| formula | space group | functional | remark | result |
|---|---|---|---|---|
| fcc iridium | Fm-3m, #225 | DFT-LDA | - | unit cell volume 55.91 Å³; number of atoms in the cell 4 |
| AsHf3P | Cmcm, #63 | HISS | - | unit cell volume 385.1 Å³; number of formula units Z 4 |
| A15 AuTi3 | - | OFR2 | - | unit cell volume 129.2 Å³; number of formula units Z 2 |
| Sc3Pt2In | P4/mmm | MS1 | - | unit cell volume 116.6 Å³; number of formula units Z 1; volume per atom 19.43 Å³ |
| Al2FeMn2Ti2V | P-4m2, #115 | GGA-PBEsol | doubtful | unit cell volume (Z = 1) 104.2 Å³ |
| Cd3Hg3S3Te2Se | P31m | PET-OMAD-S+D3(BJ) (machine-learned potential) | - | unit cell volume 330.8 Å³; number of formula units Z 1; volume per atom 27.57 Å³ |
| CuY2ScN | P4/mmm | r2SCAN meta-GGA | - | unit cell volume (Z = 1) 98.69 Å³; volume per atom 19.74 Å³ |
| Na2O6SnTe | R-3, #148 | r2SCAN meta-GGA | - | unit cell volume (hexagonal axes) 346.6 Å³; number of formula units Z 3; volume per atom 11.55 Å³ |
| In2O6SiZn | P4/mmm, #123 | r2SCAN meta-GGA | - | unit cell volume (10 atoms) 101.9 Å³ |
| Li2V3SbO8 | R-3m | r²SCAN+U | - | unit cell volume (hexagonal axes, 42 atoms) 456.1 Å³ |
| Ge5Pd3Y2 | Ibam, #72 | r2SCAN meta-GGA | - | unit cell volume (40 atoms) 740.0 Å³; volume per atom 18.50 Å³ |
| CdSnTe4Tl2 | I-42m, #121 | GGA-PBEsol | - | unit cell volume (16 atoms) 500.3 Å³ |
| Ga2MoSc | Pmm2, #25 | GGA-PBE | - | unit cell volume 69.61 Å³; number of formula units Z 1; volume per atom 17.40 Å³ |
| GePbSi2Sn4 | Cm, #8 | BEEF-vdW | - | unit cell volume (16 atoms) 506.9 Å³ |
| VReSi4 | C2/m | GGA-PBE | - | unit cell volume (Z = 2) 155.6 Å³ |
| LaAuGaAl2 | Imm2 | GGA-PBEsol | - | unit cell volume 202.9 Å³; number of atoms in the cell 10 |
| B20 manganese monosilicide | P213, #198 | GGA-PBE | - | unit cell volume (Z = 4) 92.18 Å³ |
| La8Ge5Sb | I-4 | r2SCAN meta-GGA | - | unit cell volume 844.8 Å³; number of atoms in the cell 28 |
| GeNiRu | P63/mmc, #194 | GGA-PBEsol | - | unit cell volume 76.49 Å³; number of atoms in the cell 6; volume per atom 12.75 Å³ |
| Cd2CuSc | I4/mmm, #139 | r2SCAN meta-GGA | - | unit cell volume (Z = 4) 298.9 Å³ |
| Ni2RhCu | Pmmm | r2SCAN meta-GGA | - | unit cell volume 46.88 Å³; number of formula units Z 1 |
| Au3Cu3Sn2 | P-6m2, #187 | r2SCAN meta-GGA | - | unit cell volume 135.9 Å³; number of atoms in the cell 8 |
| Ho3S7Sc2 | Cm, #8 | r2SCAN meta-GGA | - | unit cell volume 503.5 Å³; number of formula units Z 2 |
| ordered Ba2SiN2BrI0.5Cl0.5 | P1, #1 | HSE06 hybrid DFT | - | unit cell volume (14 atoms) 395.7 Å³ |
| Cs6I2PtSe | P4/nmm, #129 | r²SCAN+rVV10 | - | unit cell volume (Z = 2) 929.4 Å³ |
| Cd3MgSe4 | P21/m, #11 | optPBE-vdW | - | unit cell volume 374.5 Å³; number of formula units Z 2 |
| ordered Al0.25In0.75Te | Pm-3m, #221 | HSE06 hybrid DFT | - | unit cell volume (8 atoms) 230.4 Å³ |
| Sn2SiGeO8 | Pmmm | MACE-MPA-0 (machine-learned potential) | - | unit cell volume 129.6 Å³; number of formula units Z 1; volume per atom 10.80 Å³ |
| S2Se2TaTi | C2/m, #12 | PBE+D3(BJ) | - | unit cell volume 236.1 Å³; number of atoms in the cell 12 |
| Mn9Mo2Sc | C2, #5 | r2SCAN meta-GGA | - | unit cell volume (Z = 2) 352.6 Å³; volume per atom 14.69 Å³ |
| AlIn4P5 | I-4, #82 | DFT-LDA | - | unit cell volume 474.9 Å³; number of formula units Z 2 |
| CoInMgZr | P42/mmc, #131 | GGA-PBEsol | - | unit cell volume (8 atoms) 138.4 Å³; volume per atom 17.30 Å³ |